First-principles data

Calculations on Pd₄Ge (P1̄) with r2SCAN, from the Fermi surface yield a mean plasma frequency of 5.04 eV.
Calculations on Ho14Ni3Ga3 (P42/nmc) with r2SCAN, from the Fermi surface yield a mean plasma frequency of 1.24 eV.